DFT results

At the r2SCAN level, tetragonal YPdIn6 (P4/mmm, No. 123) shows an imaginary part of the interband dielectric function at 3 eV of 14 and an imaginary part of the interband dielectric function at 5 eV of 4.4.
At the r2SCAN level, cubic Ca6In2NF (Fm-3m, No. 225) shows an imaginary part of the interband dielectric function at 0.5 eV of 2.5, an imaginary part of the interband dielectric function at 0.75 eV of 1.1, an imaginary part of the interband dielectric function at 1 eV of 0.78, an imaginary part of the interband dielectric function at 1.25 eV of 0.95, an imaginary part of the interband dielectric function at 1.5 eV of 2.0 and an imaginary part of the interband dielectric function at 2 eV of 6.4.
At the r2SCAN level, orthorhombic MgTaIr2 (Pmmm, No. 47) shows an imaginary part of the interband dielectric function at 0.5 eV of 24, an imaginary part of the interband dielectric function at 0.75 eV of 14, an imaginary part of the interband dielectric function at 1 eV of 15, an imaginary part of the interband dielectric function at 1.25 eV of 17, an imaginary part of the interband dielectric function at 1.5 eV of 18 and an imaginary part of the interband dielectric function at 2 eV of 19.
According to r2SCAN, PtAuZn (P2/m) has an imaginary part of the interband dielectric function at 3 eV of 9.3 and an imaginary part of the interband dielectric function at 5 eV of 6.3.
According to r2SCAN, tetragonal Ta5GeSi2 (I4/mcm, No. 140) has an imaginary part of the interband dielectric function at 3 eV of 13 and an imaginary part of the interband dielectric function at 5 eV of 13.
According to r2SCAN, Hf3Au2Ga4 (C2/m) has an imaginary part of the interband dielectric function at 0.5 eV of 43, an imaginary part of the interband dielectric function at 0.75 eV of 30, an imaginary part of the interband dielectric function at 1 eV of 29, an imaginary part of the interband dielectric function at 1.25 eV of 26, an imaginary part of the interband dielectric function at 1.5 eV of 27 and an imaginary part of the interband dielectric function at 2 eV of 21.
According to r2SCAN, triclinic Zr6CuO (P-1, No. 2) has an imaginary part of the interband dielectric function at 0.5 eV of 64, an imaginary part of the interband dielectric function at 0.75 eV of 46, an imaginary part of the interband dielectric function at 1 eV of 38, an imaginary part of the interband dielectric function at 1.25 eV of 32, an imaginary part of the interband dielectric function at 1.5 eV of 28 and an imaginary part of the interband dielectric function at 2 eV of 23.
According to r2SCAN, monoclinic Sr2AgZnN (P21/m, No. 11) has an imaginary part of the interband dielectric function at 0.5 eV of 31, an imaginary part of the interband dielectric function at 0.75 eV of 27, an imaginary part of the interband dielectric function at 1 eV of 12, an imaginary part of the interband dielectric function at 1.25 eV of 4.7, an imaginary part of the interband dielectric function at 1.5 eV of 4.0 and an imaginary part of the interband dielectric function at 2 eV of 6.1.
At the r2SCAN level, monoclinic Y6SnSe3S2 (C2/m, No. 12) shows an imaginary part of the interband dielectric function at 3 eV of 5.2 and an imaginary part of the interband dielectric function at 5 eV of 6.8.
According to r2SCAN, monoclinic Sr4Rh2Zn3 (C2/m, No. 12) has an imaginary part of the interband dielectric function at 0.5 eV of 66, an imaginary part of the interband dielectric function at 0.75 eV of 36, an imaginary part of the interband dielectric function at 1 eV of 25, an imaginary part of the interband dielectric function at 1.25 eV of 21, an imaginary part of the interband dielectric function at 1.5 eV of 13 and an imaginary part of the interband dielectric function at 2 eV of 9.5.
According to r2SCAN+rVV10, tetragonal BaSrZn2Bi4 (I4mm, No. 107) has an imaginary part of the interband dielectric function at 0.5 eV of 22, an imaginary part of the interband dielectric function at 0.75 eV of 12, an imaginary part of the interband dielectric function at 1 eV of 4.5, an imaginary part of the interband dielectric function at 1.25 eV of 3.2, an imaginary part of the interband dielectric function at 1.5 eV of 4.5 and an imaginary part of the interband dielectric function at 2 eV of 9.4.
According to r2SCAN, hexagonal CaCo3B2 (P6/mmm, No. 191) has an imaginary part of the interband dielectric function at 0.5 eV of 54, an imaginary part of the interband dielectric function at 0.75 eV of 28, an imaginary part of the interband dielectric function at 1 eV of 15, an imaginary part of the interband dielectric function at 1.25 eV of 25, an imaginary part of the interband dielectric function at 1.5 eV of 20 and an imaginary part of the interband dielectric function at 2 eV of 14.
According to r2SCAN, cubic Zn16Al13 (I-43m, No. 217) has an imaginary part of the interband dielectric function at 3 eV of 6.8 and an imaginary part of the interband dielectric function at 5 eV of 1.2.
At the r2SCAN level, rhombohedral TiW7 (R-3m, No. 166) shows an imaginary part of the interband dielectric function at 3 eV of 19 and an imaginary part of the interband dielectric function at 5 eV of 20.
According to r2SCAN, Zr2PdZn2 (P4/mbm) has an imaginary part of the interband dielectric function at 0.5 eV of 52, an imaginary part of the interband dielectric function at 0.75 eV of 48, an imaginary part of the interband dielectric function at 1 eV of 29, an imaginary part of the interband dielectric function at 1.25 eV of 25, an imaginary part of the interband dielectric function at 1.5 eV of 24 and an imaginary part of the interband dielectric function at 2 eV of 20.
According to r2SCAN, CaRh3Si7 (R-3c) has an imaginary part of the interband dielectric function at 0.5 eV of 31, an imaginary part of the interband dielectric function at 0.75 eV of 12, an imaginary part of the interband dielectric function at 1 eV of 14, an imaginary part of the interband dielectric function at 1.25 eV of 16, an imaginary part of the interband dielectric function at 1.5 eV of 21 and an imaginary part of the interband dielectric function at 2 eV of 16.